## monoclinic IrSb3S6 in P21/m, No. 11
r²SCAN+rVV10 results
vibrational free energy F_vib at T = 50 K: 36 meV/atom
vibrational free energy F_vib at T = 100 K: 32 meV/atom
vibrational free energy F_vib at T = 200 K: 13 meV/atom
vibrational free energy F_vib at T = 298 K: -15 meV/atom
vibrational free energy F_vib at T = 600 K: -145 meV/atom
vibrational free energy F_vib at T = 1000 K: -375 meV/atom

## trigonal YNiIn in P31m, No. 157, hafnium dopant on an yttrium site, substituted fraction x = 1/9
PET-MAD-S 1.6 (machine-learned potential) results
substitution energy E_sub: 0.48 eV

## film of WSi2 on Si (001), with Mo segregated at the interface
r²SCAN with HSE06 band edges results
remark: this method failed its lab check
Schottky barrier Φ_n: 0.61 eV
Schottky barrier Φ_p: 0.50 eV

## rhombohedral BaIn2As2 in R-3m, No. 166
r²SCAN+rVV10 results
remark: metallic, and in good metals electrons carry most of the heat
ratio of bulk modulus to shear modulus: 1.66
longitudinal wave speed c_L: 3.95 km/s
transverse sound velocity: 2.28 km/s
Debye velocity: 2.53 km/s
Debye temperature: 243 K
glass limit of κ_lat: 0.49 W/m·K

## PdPS in Pbcn
r²SCAN+SOC results
remark: The undoped crystal's own electrons and holes change the coefficient by 10 μV/K or more up to 10¹⁹ per cm³ at 900 K, and the second set's often at heavier doping and lower temperature too. Those values, of which some even have their sign reversed, hang on the gap, and on giving electrons and holes the same relaxation time. r2SCAN usually makes a gap too narrow. HSE06 gives these bands a gap of 1.80 eV
S (undoped, 600 K): -413 uV/K
S (undoped, 900 K): -288 uV/K

## Y6Sn2BiSe3 in C2/m
r²SCAN+rVV10 results
number of electrons in occupied 4d states per Y atom: 2.0
centroid of the occupied Y 4d PDOS (E_F = 0): -2.94 eV
number of electrons in occupied 5s states per Sn atom: 1.3
centroid of the occupied Sn 5s PDOS (E_F = 0): -7.38 eV
number of electrons in occupied 5p states per Sn atom: 3.2
centroid of the occupied Sn 5p PDOS (E_F = 0): -1.73 eV

## orthorhombic BaTcSiO5 in Pnnm, No. 58
r2SCAN results
theoretical density: 5.24 g cm⁻³
E_hull (compound itself excluded from the hull): 62 meV/atom
cohesive energy: 5.99 eV atom⁻¹

## tetragonal Ag4SbS5 in I4/m, No. 87
r2SCAN results
density of states at the Fermi energy including spin-orbit interaction: 0.46 per eV per atom